DFT results

HSE06 hybrid DFT gives Ge₂TeS₃ (C2, #5) a cell volume V of 332.2 Å³ and a number of formula units Z of 2.